PET-MAD-S 1.6 (machine-learned potential) predicts that Pb₃SnF₈ (Pm-3m) has a unit cell volume of 205.1 Å³ and a number of formula units Z of 1.

LDA predicts that VRuN (P4/nmm) has a unit cell volume (6 atoms) of 60.24 Å³.